Computed values

formula	symmetry	functional	result
LuBrF2	Cmcm, orthorhombic	HSE06+D3	unit cell volume (16 atoms) 328.3 Å³
ordered TaAs0.5P0.5	Imm2, orthorhombic	PET-OMAD-S (machine-learned potential)	unit cell volume (8 atoms) 130.1 Å³
Nb3Ru4Cu	I4/mmm, tetragonal	r2SCAN meta-GGA	unit cell volume 240.5 Å³; number of atoms in the cell 16; volume per atom 15.03 Å³
TiMnBe4	F-43m, cubic	r2SCAN meta-GGA	volume of the unit cell 236.2 Å³; number of atoms in the cell 24
CuPd3O6	P1	r²SCAN+U	volume of the unit cell 112.8 Å³; number of formula units Z 1; volume per atom 11.28 Å³
Li6Mn2O7	C2/m, monoclinic	PBE+U	unit cell volume (Z = 2) 263.1 Å³
HfRu6Sn	P4/mmm, tetragonal	r2SCAN meta-GGA	cell volume V 121.0 Å³; number of formula units Z 1
VWSe2Te2	P-6m2, hexagonal	r²SCAN+rVV10	unit cell volume (Z = 1) 138.5 Å³
wurtsalt ZnZrN2	P3m1, trigonal	DFT (PBEsol)	volume of the unit cell (Z = 1) 48.26 Å³
Y3AlSb4	Pmn21, orthorhombic	r²SCAN+rVV10	unit-cell volume (80 atoms) 2366 Å³
Ti5Mo4Ru	P4/mmm, tetragonal	HSE06 hybrid DFT	conventional cell volume (10 atoms) 152.4 Å³
CdMgZnTe3	Cc, monoclinic	DFT (PBEsol)	unit cell volume (Z = 4) 760.5 Å³; volume per atom 31.69 Å³